First-principles data

DFT (r2SCAN) predicts that SrSn5Te6 [C2/m] has a minimum nearest-neighbour distance of 3.163 angstrom. r²SCAN+rVV10 gives Ba2NiCu2 [R-3m] a magnetic moment per atom of 0.0 μB/atom. hybrid DFT (HSE06) predicts that ReFeCo [P3m1] (remark: doubtful) has an E_form of 0.1 eV atom⁻¹. DFT (r2SCAN) gives Ba2TaNb4O9 [P4/mmm] an average Bader volume of Ba of 21.8 Å³, an average Bader volume of Ta of 9.7 Å³, an average Bader volume of Nb of 12.5 Å³ and an average Bader volume of O of 12.3 Å³. N12-SX predicts that Hf2PtNiGe2 [P-4m2] has a calculated band gap of 0.5 eV. r²SCAN+rVV10 with HSE06 band edges gives a Pr dopant on a Sn site (PrSn) in 1T-tin(IV) selenide (growth conditions most conducive to defect formation) a defect formation energy of the +1 charge state for EF at the valence band edge of 1.87 eV, a defect formation energy of the 0 charge state for EF at the valence band edge of 2.15 eV and a defect formation energy of the -1 charge state for EF at the valence band edge of 2.58 eV. DFT (r2SCAN) predicts that Na2Cu2PuSe4 [C2/m] has an average partial charge on sodium by Bader partitioning of 0.87 e, an average partial charge on copper by Bader partitioning of 0.35 e, an average partial charge on plutonium by Bader partitioning of 1.74 e and an average partial charge on selenium by Bader partitioning of -1.05 e. r²SCAN+U+rVV10 shifted to the HSE06 gap predicts that K3NaVCl6 [R-3c] has a long-wavelength refractive index of 1.64, an optical dielectric constant of 2.70, a refractive index n (λ = 589 nm) of 1.66, a double refraction at long wavelengths of 0.006, a Δn at 589 nm of 0.006 and a V-number of 47. DD-r²SCANH with spin-orbit coupling gives CaSnI4 [P2/m] a calculated band gap of 3.6 eV. PBEsol+SOC gives VFeCoGa [F-43m] a magnetic moment per atom of 0.2 μB/atom. DFT (r2SCAN) gives LiNiGa [P6_3/mmc] a Ni quadrupolar coupling magnitude of 9.42 MHz, a highest nuclear quadrupole resonance frequency of nickel of 4.71 MHz, a principal EFG component Vzz at the Ga site of 1.57 ×10²¹ V/m², a (Vxx − Vyy)/Vzz at the Ga site of 0.00, a Ga quadrupolar coupling magnitude of 6.49 MHz and a highest nuclear quadrupole resonance frequency of gallium of 3.25 MHz. hybrid DFT (HSE06) gives BaAg2SiSe4 [I-42m] a calculated direct band gap of 2.004 eV. DFT (r2SCAN) gives C14 TiCr2 [P6_3/mmc] an E_form of 0.1 eV atom⁻¹. r²SCAN+rVV10 gives Sr3SnS4 [Pmmm] an energy above hull (E_hull) of 40 meV per atom, a cohesive energy (E_coh) of 4.66 eV atom⁻¹, a calculated density of 3.98 g cm⁻³ and an E_form (SOC) of -1.957 eV atom⁻¹. DFT (r2SCAN) gives AuBe5-type UNi5 (remark: metallic, and in good metals electrons carry most of the heat) a K/G of 2.36, a speed of sound (longitudinal) of 5.03 km/s, a speed of sound (transverse waves) of 2.62 km/s, a vm of 2.93 km/s, a T_Debye of 376 K and a minimum lattice thermal conductivity κ_min of 1.1 W m-1 K-1. DFT (r2SCAN) gives LaAg3Ga3 [P21/m] a reflectance (λ = 450 nm) of 56 %, a reflectance (λ = 550 nm) of 59 %, a reflectance (λ = 633 nm) of 59 % and a reflectance (λ = 650 nm) of 59 %. r²SCAN+U+rVV10 predicts that MgFe2I8 [C2/m] has a b-axis hole effective mass of 1.4 mₑ, a hole effective mass mh* at 5° from the (001) normal of 3.7 mₑ and an effective hole mass along a direction 5° from the a axis of 17 mₑ. hybrid DFT (HSE06) predicts that Sn(SCN)F [Pnma] has a calculated smallest direct gap of 3.83 eV, a calculated E_gap with SO coupling of 3.53 eV and a calculated smallest same-k valence-to-conduction gap with SOC of 3.81 eV. hybrid DFT (HSE06) gives a pair made of N at a substitutional site and Sn at a substitutional site (NSi–SnSi) in diamond cubic elemental silicon [Fd-3m] a total magnetisation (charge state +1) of 0 μ_B, a total magnetisation (charge state 0) of 1 μ_B and a total magnetisation (charge state -1) of 0 μ_B. r²SCAN+rVV10 and r²SCAN predicts that PtSeS [P3m1] has an average electronic dielectric constant of 18.82. DFT (PBEsol) predicts that a neutral Al vacancy (next to 8 Co) in Co3NiAl4 [P4/mmm] (32-atom cell) has a DOS within ~0.4 eV of EF of 0.530 states/eV per atom and a maximum local spin moment of 0.000 μ_B. r²SCAN+rVV10 gives Sr5SnSe6 [C2/m] (temperature: 300 K) a phonon thermal conductivity (κph) of 3.2 W m-1 K-1, a κ_lat without phonon-isotope scattering of 3.3 W m-1 K-1, a lattice thermal conductivity of a polycrystal with 100 nm grains of 2.5 W m-1 K-1, a phononic thermal diffusivity of 2.4 mm²/s, a volumetric specific heat at constant volume of 1.35 MJ/(m³ K) and a heat-capacity-weighted anharmonic linewidth-to-frequency ratio in percent of 3.2. DFT (r2SCAN) gives Ta2VCo9 [P4/mmm] a C_abs/V of a small sphere in water (400–700 nm) of 6.7 μm²/μm³ and a C_abs/V of a small sphere in water (700–1350 nm) of 2.2 μm²/μm³. DFT (PBEsol) predicts that Sn3Si7 [I-4m2] has a compression modulus of 73 GPa. hybrid DFT (HSE06) gives Ag3CuS2 [I4_1/a] a calculated band gap of 2.0 eV. Measurements on Ag3CuS2 (jalpaite, I41/amd) find an optical gap of 1.05 eV (optical reflectance). DFT (r2SCAN) gives ordered Rb0.5K0.5MgH3 [P4/mmm] an average Bader volume of Rb of 23.5 Å³, an average Bader volume of K of 19.0 Å³, an average Bader volume of Mg of 6.2 Å³ and an average Bader volume of H of 12.9 Å³. rev-vdW-DF2 gives OF2 [Pnma] a mean atomic volume of 14 Å^3/atom. DFT (PBEsol) predicts that Ba3Mg3In2Ga [P-62m] (+3% biaxial strain parallel to (11-20)) has a calculated band gap of 0.0 eV. DFT (r2SCAN) predicts that Nb2VSn [Ama2] has a N(EF) including spin-orbit coupling of 0.94 per eV per atom. N12 gives Mn3Sn2 [Pnma] a magnetic moment per atom of 1.2 μB/atom. DFT (r2SCAN) predicts that Ti2PdC [P6_3/mmc] has a C_abs/V of a small sphere in water (400–700 nm) of 12 μm²/μm³ and a C_abs/V of a small sphere in water (700–1350 nm) of 6.8 μm²/μm³. r²SCAN+rVV10 shifted to the HSE06 gap gives KTl2GaI4 [P2/m] a long-wavelength refractive index of 2.28, an optical dielectric constant of 5.21, a refractive index n (λ = 589 nm) of 2.46, a double refraction at long wavelengths of 0.020, a Δn at 589 nm of 0.023 and a direct absorption onset at α = 1 μm⁻¹ of 2.74 eV.